{"formula": "InSbSe4", "sg": "C2/m", "xc": "optB88-vdW", "unit-cell volume [Å³]": 315.2, "number of atoms in the cell": 12, "volume per atom [Å³]": 26.26}
{"formula": "lead zinc sulfide PbZnS2", "sg": "No. 166", "xc": "PBEsol", "unit-cell volume (hexagonal axes, 12 atoms) [Å³]": 244.2, "volume per atom [Å³]": 20.35}
{"formula": "CdZn4Se4Te", "sg": "R3m", "xc": "r2SCAN+SOC", "cell volume (hexagonal axes) [Å³]": 749.2, "number of formula units Z": 3}
{"formula": "Bi3Sb2Te", "sg": "No. 164", "xc": "r2SCAN", "unit cell volume [Å³]": 195.5, "number of formula units Z": 1, "volume per atom [Å³]": 32.59}